Within r²SCAN, TiAuIn2 (P4/mmm) is found to have an elastic shear modulus of 41.8 GPa, an elastic modulus of 110 GPa, a Poisson's ratio σ of 0.31, a density ρ of 10.2 g/cm3, a bulk modulus of 96.6 GPa and an A^U of 0.21. Within r²SCAN, AgBaF₄ (C2/c, no. 15) is found to have an elastic shear modulus of 13.4 GPa, an elastic modulus of 35.2 GPa, a Poisson's ratio σ of 0.31, a density ρ of 5.45 g/cm3, a bulk modulus of 24.2 GPa and an A^U of 5.0. NaH₅P₂O₆ (Cc, no. 9) was studied in r²SCAN, where its elastic shear modulus equals 14 GPa and its elastic modulus equals 36 GPa. Within r²SCAN, CuPt₄Pd (P4/mmm, no. 123) is found to have an elastic shear modulus of 64.9 GPa, an elastic modulus of 178 GPa, a Poisson's ratio σ of 0.37, a density ρ of 18 g/cm3, a bulk modulus of 234 GPa and an A^U of 0.72. AuGeP (R3m) was studied in r²SCAN, where its elastic shear modulus equals 37.2 GPa, its elastic modulus equals 96.1 GPa, its Poisson's ratio σ equals 0.29, its density ρ equals 7.63 g/cm3, its bulk modulus equals 67.7 GPa and its A^U equals 3.7. ReLi₅O₆ (C2/m, no. 12) was studied in r²SCAN, where its elastic shear modulus equals 69.4 GPa, its elastic modulus equals 167 GPa, its Poisson's ratio σ equals 0.20, its density ρ equals 5.14 g/cm3, its bulk modulus equals 93.4 GPa and its A^U equals 0.62. chalcopyrite SnZnN₂ was studied in r²SCAN, where its elastic shear modulus equals 68.5 GPa, its elastic modulus equals 178 GPa, its Poisson's ratio σ equals 0.30, its density ρ equals 6.53 g/cm3, its bulk modulus equals 151 GPa and its A^U equals 1.4. Within r²SCAN, Ag₃IrY₄ (R-3m, no. 166) is found to have an elastic shear modulus of 30.7 GPa, an elastic modulus of 82.2 GPa, a Poisson's ratio σ of 0.34, a density ρ of 7.96 g/cm3, a bulk modulus of 84.3 GPa and an A^U of 0.07. Within r²SCAN, Ga₅Bi₃O₁₂ (Ia-3d, no. 230) is found to have an elastic shear modulus of 71.7 GPa, an elastic modulus of 188 GPa, a Poisson's ratio σ of 0.31, a density ρ of 7.88 g/cm3, a bulk modulus of 163 GPa and an A^U of 0.00. Within GGA-PBEsol, Sn₃Au₂Ba₃ (Cmcm, no. 63) is found to have an elastic shear modulus of 21 GPa and an elastic modulus of 54 GPa. EuNiGe (P21/c) was studied in r²SCAN, where its elastic shear modulus equals 28.1 GPa, its elastic modulus equals 73.3 GPa, its Poisson's ratio σ equals 0.30, its density ρ equals 7.74 g/cm3, its bulk modulus equals 60.8 GPa and its A^U equals 0.62. Within r²SCAN, Sc4Ru7Ge6 (Im-3m) is found to have an elastic shear modulus of 84.2 GPa, an elastic modulus of 218 GPa, a Poisson's ratio σ of 0.29, a density ρ of 8.24 g/cm3, a bulk modulus of 175 GPa and an A^U of 0.00. Within r²SCAN, Zn₃PtSr₃ (C2/m, no. 12) is found to have an elastic shear modulus of 15 GPa and an elastic modulus of 39 GPa. Within r²SCAN, LiEu₂CN₂Br₃ (Fd-3m, no. 227) is found to have an elastic shear modulus of 16.1 GPa, an elastic modulus of 42.9 GPa, a Poisson's ratio σ of 0.33, a density ρ of 5.14 g/cm3, a bulk modulus of 42.3 GPa and an A^U of 0.46. SnSr₃Se₄ (Pmm2, no. 25) was studied in r2SCAN+rVV10, where its elastic shear modulus equals 26.5 GPa, its elastic modulus equals 66.4 GPa, its Poisson's ratio σ equals 0.25, its density ρ equals 4.85 g/cm3, its bulk modulus equals 44.5 GPa and its A^U equals 1.1. MnCuP (Pnma) was studied in r²SCAN, where its elastic shear modulus equals 46.8 GPa, its elastic modulus equals 122 GPa, its Poisson's ratio σ equals 0.30, its density ρ equals 6.15 g/cm3, its bulk modulus equals 100 GPa and its A^U equals 0.50. Zn₄PtIrGe₂ (P-6m2, no. 187) was studied in r²SCAN, where its elastic shear modulus equals 44.2 GPa, its elastic modulus equals 120 GPa, its Poisson's ratio σ equals 0.36, its density ρ equals 10.6 g/cm3, its bulk modulus equals 140 GPa and its A^U equals 1.4. Within r²SCAN, V3Ni20B6 (Fm-3m) is found to have an elastic shear modulus of 107 GPa and an elastic modulus of 282 GPa. Fe₉ZrHf₂ (R-3m, no. 166) was studied in r²SCAN, where its elastic shear modulus equals 92.4 GPa, its elastic modulus equals 232 GPa, its Poisson's ratio σ equals 0.26, its density ρ equals 9.37 g/cm3, its bulk modulus equals 160 GPa and its A^U equals 0.10. Within r²SCAN, Ni₂Co₃Ta₂ (C2/m, no. 12) is found to have an elastic shear modulus of 87.2 GPa, an elastic modulus of 226 GPa, a Poisson's ratio σ of 0.30, a density ρ of 12.5 g/cm3, a bulk modulus of 180 GPa and an A^U of 1.7. Within r2SCAN+rVV10, Eu₂I₃Br (P3m1, no. 156) is found to have an elastic shear modulus of 7.1 GPa, an elastic modulus of 18.2 GPa, a Poisson's ratio σ of 0.28, a density ρ of 5.13 g/cm3, a bulk modulus of 13.5 GPa and an A^U of 0.33. Within r²SCAN, Cd₁₃Cs (Fm-3c, no. 226) is found to have an elastic shear modulus of 30.4 GPa, an elastic modulus of 75.2 GPa, a Poisson's ratio σ of 0.24, a density ρ of 7.82 g/cm3, a bulk modulus of 47.9 GPa and an A^U of 0.09. Nd3CdO (Pm-3m) was studied in r²SCAN, where its elastic shear modulus equals 46 GPa and its elastic modulus equals 114 GPa. GaNi₁₆Si₃₁ (R3m, no. 160) was studied in r²SCAN, where its elastic shear modulus equals 47 GPa and its elastic modulus equals 128 GPa. Within r²SCAN, SmPtAs (P63/mmc) is found to have an elastic shear modulus of 51.3 GPa, an elastic modulus of 135 GPa, a Poisson's ratio σ of 0.31, a density ρ of 11.1 g/cm3, a bulk modulus of 114 GPa and an A^U of 0.25.